hexagonal MnFe(11-20) (P-6m2), 6.1 Å slab / MEAM (force field) / surface energy 1.94 J/m2
Ba2Cu2ThS5 (C2/m) / HSE / electronic permittivity 5.78 / refractive index 2.40 / birefringence 0.161 / reflectance below the gap 0.170 / electronic polarisability 35.2 Å³ per formula unit